r2SCAN meta-GGA gives La2Zn2Sn [Cmmm, orthorhombic] a wavelength (dip in reflectance) of 540 nm and a reflectance (dip in reflectance) of 49 %.
r2SCAN+rVV10 gives BaIn2Bi [Cmcm, orthorhombic] a wavelength (dip in reflectance) of 630 nm and a reflectance (dip in reflectance) of 45 %.